DFT results

r²SCAN+U gives MgMo2O4 [Fd-3m] a volume of the conventional unit cell (Z = 8) of 677.6 Å³.

WC gives ZnO a volume of the conventional unit cell of 47.57 Å³ and a number of formula units Z of 2.

PBEsol gives MnSn₄ [Fmmm] a volume of the conventional unit cell of 475.2 Å³ and a number of atoms in the cell of 20.

PBEsol gives β-tridymite SiO₂ a volume of the conventional unit cell of 205.6 Å³, a number of formula units Z of 4 and a volume per atom of 17.13 Å³.

vdW-DF-cx predicts that HfCrSi₂C₄ [P3m1] has a volume of the conventional unit cell of 94.62 Å³ and a number of atoms in the cell of 8.

HSE06 predicts that AuHfTiO₅ [P1̄] has a volume of the conventional unit cell of 410.2 Å³ and a number of formula units Z of 4.

r2SCAN predicts that LaAlSi [I41md] has a volume of the conventional unit cell of 275.4 Å³ and a number of atoms in the cell of 12.

PBEsol predicts that MgHg₂S₃ [Cc] has a volume of the conventional unit cell (Z = 4) of 586.2 Å³.

r²SCAN+rVV10 gives Rb2MnSe2S [P-1] a volume of the conventional unit cell (Z = 2) of 375.0 Å³.

PET-OMat-S (machine-learned potential) gives CoPdSi₂ [P4/mmm] a volume of the conventional unit cell of 49.85 Å³, a number of atoms in the cell of 4 and a volume per atom of 12.46 Å³.

HSE06 gives BaSr₄Ca [Amm2] a volume of the conventional unit cell (Z = 2) of 682.1 Å³.

r2SCAN gives CdSbO₂F [P4/nmm] a volume of the conventional unit cell of 148.0 Å³ and a number of formula units Z of 2.

PBEsol gives Cs3RbCu2AsP [Pm] a volume of the conventional unit cell (8 atoms) of 252.0 Å³.

PBE predicts that Mg3ZnO4 [R-3m] has a volume of the conventional unit cell (hexagonal axes) of 234.3 Å³ and a number of atoms in the cell of 24.

GAM gives TaPt₂ [I4/mmm] a volume of the conventional unit cell (Z = 2) of 98.46 Å³ and a volume per atom of 16.41 Å³.

HSE06 gives MoF₃ [R3̄c] (remark: not the ground state) a volume of the conventional unit cell (hexagonal axes, 24 atoms) of 356.3 Å³.

r²SCAN+rVV10 predicts that LiTl₃Sb₂Se₆ [C2/m] has a volume of the conventional unit cell (Z = 2) of 620.6 Å³.

PBE+U predicts that Be₃Mn₅Co₄O₁₆ [C2] has a volume of the conventional unit cell of 529.2 Å³, a number of formula units Z of 2 and a volume per atom of 9.450 Å³.

r2SCAN gives Ba2NiSi3 [P-62m] a volume of the conventional unit cell (18 atoms) of 439.6 Å³.

MACE-MPA-0 (machine-learned potential) predicts that HfZrGe2O8 [P2] has a volume of the conventional unit cell of 151.4 Å³, a number of formula units Z of 1 and a volume per atom of 12.62 Å³.

r2SCAN predicts that BaLuPt2 [Pmn21] has a volume of the conventional unit cell (8 atoms) of 199.4 Å³.

r2SCAN predicts that KLi2LuO3 [P3m1] has a volume of the conventional unit cell of 89.95 Å³ and a number of atoms in the cell of 7.

r2SCAN gives CsCl-type CaPd [Pm-3m] a volume of the conventional unit cell (Z = 1) of 43.02 Å³ and a volume per atom of 21.51 Å³.

MACE-MPA-0 (machine-learned potential) predicts that Ba2SnPbO6 [P4/mmm] has a volume of the conventional unit cell (10 atoms) of 155.9 Å³.

LDA predicts that beta-TeO₃ has a volume of the conventional unit cell (hexagonal axes, Z = 6) of 265.8 Å³ and a volume per atom of 11.08 Å³.

r2SCAN predicts that Y₁₁Al₂₀WO₄₈ [F222] has a volume of the conventional unit cell of 3453 Å³ and a number of atoms in the cell of 320.

HSE06 gives MgZrTiO₅ [Cmc2₁] a volume of the conventional unit cell (32 atoms) of 394.4 Å³ and a volume per atom of 12.33 Å³.

r²SCAN+rVV10 predicts that Tl2SmTbS4 [P2/m] has a volume of the conventional unit cell of 211.0 Å³ and a number of atoms in the cell of 8.

PBEsol predicts that Mn₂RuSn [F4̄3m] (remark: doubtful) has a volume of the conventional unit cell (16 atoms) of 223.8 Å³.

r²SCAN+rVV10 predicts that Ag₂TcF₈ [C2/m] has a volume of the conventional unit cell of 305.8 Å³, a number of formula units Z of 2 and a volume per atom of 13.90 Å³.

PBE gives K₂TaNbO₆ [P4/mmm] a volume of the conventional unit cell of 130.5 Å³ and a number of formula units Z of 1.

HISS gives MoCu [P6₃/mmc] a volume of the conventional unit cell (4 atoms) of 59.34 Å³ and a volume per atom of 14.83 Å³.